Calculated properties

According to PW91, ordered Si0.5Sn0.5 in #187 ((0001) in-plane biaxial strain of +2.25%, no out-of-plane cell relaxation) has a calculated energy gap of 0.00 eV.